Calculated properties

cadmium zinc telluride Cd7ZnTe8 in No. 216, K_{Cd} center by r2SCAN+rVV10, against HSE06's band edges → defect's acceptor level, above the valence-band top 0.55 eV, defect's deepest level, from the nearer band edge 0.55 eV, peak of the defect's emission 0.84 eV, defect's classical barrier to capture 0.81 eV
Be3Rh2I12 in P622, Li on Be's site by r2SCAN+rVV10, against HSE06's band edges → defect's acceptor level, above the valence-band top 1.12 eV, defect's deepest level, from the nearer band edge 1.08 eV